Q: What does DFT-r2SCAN give for Si: the Si(001) surface with 6 O added, structure f8ee33?
A: The energy from the start is -0.78 eV.